First-principles data

Within HSE06 hybrid DFT, Ru2RhNiAl4 [P4mm] is found to have a calculated band-gap energy of 0.00 eV. orthorhombic LaV2O6(IO3) [Pbcm] was studied in HSE06 hybrid DFT, where its calculated band-gap energy equals 3.95 eV.